Calculated properties

formula & symmetry & theory & remark & result \\
\hline
MgNiIr2 & Cm & r2SCAN & - & E$_{hull}$ 110 meV per atom; crystal binding energy relative to isolated atoms 5.29 eV per atom; DOS at E$_F$ 0.60 per eV per atom; band-structure Sommerfeld coefficient γ$_{band}$ 5.60 mJ/(mol K²); crystal density 14.11 g/cm³; energy of formation including the spin-orbit interaction -0.143 eV per atom \\
Zr$_3$Au$_2$Al$_7$ & R$\bar{3}$m & r2SCAN & - & E$_{hull}$ 81 meV per atom; crystal binding energy relative to isolated atoms 4.63 eV per atom; DOS at E$_F$ 0.31 per eV per atom; band-structure Sommerfeld coefficient γ$_{band}$ 8.6 mJ/(mol K²); crystal density 6.81 g/cm³; energy of formation including the spin-orbit interaction -0.553 eV per atom \\
Ba2Mg6Al & C2/m & r2SCAN & - & E$_{hull}$ 79 meV per atom; crystal binding energy relative to isolated atoms 2.03 eV per atom; DOS at E$_F$ 0.58 per eV per atom; band-structure Sommerfeld coefficient γ$_{band}$ 12.24 mJ/(mol K²); crystal density 2.78 g/cm³ \\
PdPt$_9$In$_2$ & P4/mmm & r2SCAN & - & E$_{hull}$ 11 meV per atom; crystal binding energy relative to isolated atoms 5.29 eV per atom; DOS at E$_F$ 0.99 per eV per atom; band-structure Sommerfeld coefficient γ$_{band}$ 28.0 mJ/(mol K²); crystal density 18.27 g/cm³; energy of formation including the spin-orbit interaction -0.269 eV per atom \\
Ac2PaN4 & Pbam & r2SCAN & - & E$_{hull}$ 54 meV per atom; crystal binding energy relative to isolated atoms 6.11 eV per atom; DOS at E$_F$ 0.55 per eV per atom; band-structure Sommerfeld coefficient γ$_{band}$ 9.10 mJ/(mol K²); crystal density 9.79 g/cm³; energy of formation including the spin-orbit interaction -1.487 eV per atom \\
Pt$_2$Ga & P6$_3$/mmc & r2SCAN & - & E$_{hull}$ 47 meV per atom; crystal binding energy relative to isolated atoms 5.26 eV per atom; DOS at E$_F$ 0.23 per eV per atom; band-structure Sommerfeld coefficient γ$_{band}$ 1.59 mJ/(mol K²); crystal density 16.96 g/cm³; energy of formation including the spin-orbit interaction -0.487 eV per atom \\
TbPdSb$_2$ & P4/nmm & r2SCAN & 4f levels left out & E$_{hull}$ 65 meV per atom; DOS at E$_F$ 0.55 per eV per atom; band-structure Sommerfeld coefficient γ$_{band}$ 5.16 mJ/(mol K²); crystal density 8.99 g/cm³; energy of formation including the spin-orbit interaction -0.886 eV per atom \\
SrCu3In3 & Pmmn & r2SCAN & - & E$_{hull}$ 71 meV per atom; crystal binding energy relative to isolated atoms 3.18 eV per atom; DOS at E$_F$ 0.31 per eV per atom; band-structure Sommerfeld coefficient γ$_{band}$ 5.11 mJ/(mol K²); crystal density 7.26 g/cm³ \\